Calculated properties

RbCuI2Br6 [P-1] | r²SCAN+rVV10 shifted to the HSE06 gap | long-wavelength refractive index 3.18 | electronic dielectric constant 10.1 | refractive index n (λ = 589 nm) 1.79 | double refraction at long wavelengths 2.503 | optical birefringence at 589 nm 1.994 | E_onset (direct absorption, α = 1/μm) 0.88 eV
Pm-3n V3Sn(111) on P63mc CdS(10-10), fit 2 | r²SCAN+rVV10 with HSE06 band edges (remark: this method failed a lab check: a barrier's change between two metals on one substrate) | electron barrier height 0.0902 eV | hole barrier height 2.10 eV